RbFeMo2O8 (space group P-3); r2SCAN+U; shear modulus 18 GPa; E 38 GPa